DFT results

SrNi2(PO4)2·2H2O (C2/m) by r2SCAN+U -> ΔHf -2.02 eV atom⁻¹
Mn5Rh (P-62m) by RPA@r2SCAN -> ΔHf -0.04 eV atom⁻¹
MnPt5Au2 (I4/mmm) by r2SCAN -> ΔHf -0.23 eV atom⁻¹
MgAl3O (P4/nmm) by r2SCAN -> ΔHf -1.08 eV atom⁻¹
Pd(IO3)2 (Pbca) by LAK -> ΔHf -0.42 eV atom⁻¹
Ag2Au (C2/m) by r2SCAN -> ΔHf -0.05 eV atom⁻¹
Zr2NbPt9 (P4/mmm) by r2SCAN -> ΔHf -0.91 eV atom⁻¹
In2AlNAs2 (P3m1) by PET-OMAD-S (machine-learned potential) -> ΔHf -0.06 eV atom⁻¹